First-principles data

r²SCAN gives Cs2Li2SeS (10-12) [P-6m2, no. 187] (remark: about 0.3 eV less on a face of like energy) a surface semilocal electron affinity of 1.06 eV and a surface semilocal ionisation energy of 3.59 eV.

r²SCAN+rVV10 predicts that the (100) surface of PdPS [Pbcn] has a surface semilocal electron affinity of 4.62 eV and a surface semilocal ionisation energy of 5.62 eV.